## strontium selenogallate (SrGa₂Se₄) (space group Cccm, no. 66)
r2SCAN meta-GGA results
one-dimensional √⟨u²⟩ for Ga at 0 K: 4.4 pm
one-dimensional √⟨u²⟩ for Ga at 300 K: 10.6 pm
one-dimensional √⟨u²⟩ for Se at 0 K: 4.4 pm
one-dimensional √⟨u²⟩ for Se at 300 K: 10.7 pm
one-dimensional √⟨u²⟩ for Sr at 0 K: 4.8 pm
one-dimensional √⟨u²⟩ for Sr at 300 K: 12.0 pm

## wolframite-structured InTaO₄(010)–Rh(111) interface
r2SCAN+rVV10 results
remark: this method failed a lab check: a work of adhesion's change between two substrates
work of interfacial separation per unit area: 1.50 J/m²
W_adh (upper limit 2 × metal surface energy): 1.50 J/m²
Young contact angle θY: 116 deg

## Al₃RhMg₂ (space group R3̄m, no. 166)
r2SCAN meta-GGA results
atomic volume: 16.6 Å³ per atom

## La4PtAgAu2 (space group R-3m)
r2SCAN meta-GGA results
DOS at the Fermi level: 0.86 per eV per atom

## K3TlPa2Se6 (space group C2/m)
r2SCAN+rVV10 results
mean atoms-in-molecules (AIM) charge on K: 0.81 e
mean atoms-in-molecules (AIM) charge on Tl: 0.50 e
mean atoms-in-molecules (AIM) charge on Pa: 2.09 e
mean atoms-in-molecules (AIM) charge on Se: -1.18 e

## Ga₃Ni₂Ca₃ (space group Cmcm, no. 63)
r2SCAN meta-GGA results
ρ_calc: 4.50 g/cm3
decomposition energy ΔEd (compound minus competing phases): 41 meV per atom
atomisation energy per atom: 3.46 eV atom⁻¹
electronic density of states at the Fermi level N(EF): 0.47 per eV per atom

## TiCuNaS₃ (space group Pnma, no. 62)
r2SCAN + spin-orbit coupling results
remark: The undoped crystal's own electrons and holes change the coefficient by 10 μV/K or more up to 10¹⁸ per cm³ at 300 K, up to 10²⁰ at 600 K and up to 10²⁰ at 900 K, and the second set's often at heavier doping and lower temperature too. Those values hang on the gap, and on giving electrons and holes the same relaxation time. r2SCAN usually makes a gap too narrow. HSE06 gives these bands a gap of 0.96 eV
a-axis Seebeck coefficient αa (undoped, T = 300 K): -542 uV/K
a-axis Seebeck coefficient αa (undoped, T = 600 K): -335 uV/K
a-axis Seebeck coefficient αa (undoped, T = 900 K): -248 uV/K
thermoelectric power of the undoped crystal parallel to the b axis at 300 K: 44 uV/K
thermoelectric power of the undoped crystal parallel to the b axis at 600 K: 21 uV/K
thermoelectric power of the undoped crystal parallel to the b axis at 900 K: 10 uV/K

## InScY (space group P6₃/mmc, no. 194)
r2SCAN meta-GGA results
unscreened plasma frequency: 2.77 eV
RMS Fermi velocity: 2.81 ×10⁵ m/s
ρλ: 19.9 ×10⁻¹⁶ Ω m²
minimum unscreened plasma frequency: 2.59 eV
maximum plasma frequency: 3.11 eV
figure of merit ρλ along the optimal transport axis: 16.6 ×10⁻¹⁶ Ω m²

## GaRh₂Nb₂Sb (space group I4̄2d, no. 122)
HSE06 + spin-orbit coupling results
intrinsic carrier concentration ni at T = 600 K: 7.8e+15 per cm³
intrinsic carrier concentration ni at T = 900 K: 3.6e+17 per cm³

## TaNpBaO₆ (space group P3̄1c, no. 163)
r2SCAN meta-GGA results
magnitude of the Np spin magnetic moment with spin-orbit coupling: 1.67 μ_B
spin contribution to the total magnetic moment with SOC: 1.85 μB per formula unit

## amorphous IGTO (Sn:In:Ga = 63:24:13)
r2SCAN+rVV10 results
remark: a learned potential made the glass
density d: 6.45 g/cm3

## UCaSr₂S₆ (space group P2₁/c, no. 14)
r2SCAN + spin-orbit coupling results
hole-band spin splitting: 0.00 meV
α (VB spin splitting): 0.00 eV Å
spin splitting of the conduction band: 0.00 meV
conduction-band spin-splitting coefficient α: 0.00 eV Å

## Sc₃MnLi₄S₈ (space group R3̄m, no. 166)
r2SCAN meta-GGA results
magnetic moment per atom: 0.25 μB per atom

## ZrLi₂Se₃ (space group C2/m, no. 12)
PET-OMAD-S (machine-learned potential) results
Voigt–Reuss–Hill shear modulus: 25.58 GPa
E_VRH: 63.26 GPa
max. Γ phonon freq. (computed cell): 295.8 cm-1
Poisson's ratio (Voigt–Reuss–Hill average): 0.237
polycrystalline longitudinal sound velocity: 3.953 km s⁻¹
aggregate shear-wave velocity VS: 2.321 km s⁻¹

## LiBaPuSe3 (space group Cmcm)
r2SCAN+rVV10 shifted to the HSE06 gap results
refractive index n along [100] at λ = 589 nm: 2.54
refractive index n along [010] at λ = 589 nm: 2.39
c-axis refractive index at 589 nm: 2.57

## Cd₃MgO₄ (space group Pmmm, no. 47), Hᵢ
r2SCAN with HSE06 band edges results
transition level ε(+1/0) measured down from the CBM: 0.00 eV

## NaBa4P3O (space group I4/mcm)
r2SCAN+rVV10 results
distance to the convex hull: 11 meV per atom
atomisation energy per atom: 4.14 eV atom⁻¹
ρ_calc: 4.49 g/cm3

## Na2InF5 (space group Cmcm)
r2SCAN + spin-orbit coupling results
hole-band spin splitting: 0.00 meV
α (VB spin splitting): 0.00 eV Å
spin splitting of the conduction band: 0.00 meV
conduction-band spin-splitting coefficient α: 0.00 eV Å

## CuAlCo₅ (space group I4mm, no. 107)
EAM (force field) results
remark: doubtful: it relaxed to a cell whose proportions differ from the given one's by over 8%; without LO-TO splitting
highest Γ-point phonon frequency: 304 cm-1

## VAlSr₂O₆ (space group Fm3̄m, no. 225), temperature: 300, grain: 20
HSE06 hybrid DFT results
largest principal value of the lattice thermal conductivity tensor at 300 K (HSE06, phonon BTE): 7.12 W/m-K
mean phonon thermal conductivity κph at 300 K for isotopically pure material (Boltzmann transport, HSE06): 7.13 W/m-K
fractional four-phonon scattering rate Γ4/Γ_tot of heat-carrying phonons at 300 K from the HSE06 Boltzmann transport equation (BTE): 8.8 %
phonon mean free path at 50% cumulative lattice thermal conductivity at 300 K (BTE, HSE06): 15.6 nm
κL along a at 300 K (HSE06, BTE): 7.12 W/m-K
BTE-calculated LTC along the b axis at 300 K using HSE06: 7.12 W/m-K

## FeNa₂F₅ (space group C2/c, no. 15)
r2SCAN+U results
average phonon frequency of the Na atoms: 200 cm-1
average phonon frequency of the Fe atoms: 277 cm-1
average phonon frequency of the F atoms: 278 cm-1

## InCrB₂O₆ (space group R3̄, no. 148)
r2SCAN+U results
single-crystal elastic constant C15: -3.2 GPa

## Ti(HPO3)2 (space group P-3)
r2SCAN+U+rVV10 results
magnitude of the H quadrupole coupling constant: 0.116 MHz
highest H NQR frequency: 0.087 MHz
electric field gradient Vzz at P: -3.53 ×10²¹ V/m²
ηQ(P): 0.00
electric field gradient Vzz at O: 8.94 ×10²¹ V/m²
ηQ(O): 0.10

## Al₂Ta₃ZrC₂ (space group P3m1, no. 156), Alᵢ[0], 32-site supercell
DFT-LDA results
D(E) averaged from about 0.4 eV below to about 0.4 eV above EF: 0.308 states/eV per atom